- YNi4Cd (F-43m): DFT (r2SCAN) unit cell volume 338.6 Å³, number of atoms in the cell 24
- Na2Cu2ZrS4 (C2/m): SevenNet-0+D3(BJ) (machine-learned potential) unit cell volume 314.2 Å³, number of atoms in the cell 18
- MoCrSi4 (C2/m): DFT-PBEsol volume of the unit cell (Z = 2) 149.8 Å³
- AgTlSe2 (I-4m2): DFT (LDA) cell volume 184.5 Å³, number of atoms in the cell 8